Calculated properties

Formula  Space group  Theory  Remark  Result
YCuS2  P3m1  PET-OMAD-S (machine-learned potential)  -  cell volume V (4 atoms) 77.79 Å³
RbKZn2F6  P4/mmm  DFT-PBEsol  -  conventional cell volume 135.7 Å³; number of atoms in the cell 10; volume per atom 13.57 Å³
W3VCrN5  R3m  DFT-PBEsol  not the ground state  volume of the conventional unit cell (hexagonal axes) 282.5 Å³; number of atoms in the cell 30
Cs2KOsO4(O2)  Imm2  DFT-r2SCAN  -  volume of the unit cell 379.2 Å³; number of formula units Z 2
CoPS3 (cobalt phosphorus trisulfide)  C2/m  vdW-DF-cx  -  unit-cell volume 340.8 Å³; number of formula units Z 4
InI (indium(I) iodide)  F-43m  PET-OMAD-S (machine-learned potential)  -  unit-cell volume 445.7 Å³; number of formula units Z 4; volume per atom 55.71 Å³
BeCd3Te4  I-42m  DFT-PBEsol  -  unit cell volume (16 atoms) 490.5 Å³
VP4 (vanadium tetraphosphide)  C2/c  DFT-PBEsol  -  cell volume V (Z = 4) 306.2 Å³
Ge3SSeTe  P3m1  DFT-PBE  -  unit cell volume (Z = 1) 145.1 Å³
KTl(HF2)2  I422  DFT-r2SCAN  -  unit cell volume 230.9 Å³; number of formula units Z 2
HfTiSe4  P21  DFT-r2SCAN  -  cell volume V 266.5 Å³; number of formula units Z 2
KSnIBr2  Pnma  DFT-r2SCAN  -  unit cell volume 760.8 Å³; number of atoms in the cell 20
BaSn2AsN  Pna21  DFT-r2SCAN  -  conventional cell volume (Z = 4) 558.8 Å³
YPO2F2  P-4m2  DFT (LDA)  -  conventional cell volume (Z = 1) 69.74 Å³
AgPdAl2  Fm-3m  PET-OMAD-S (machine-learned potential)  -  unit cell volume (16 atoms) 238.1 Å³
MoSn2S3Se3  R3  r²SCAN+rVV10  -  unit cell volume (hexagonal axes) 640.7 Å³; number of atoms in the cell 27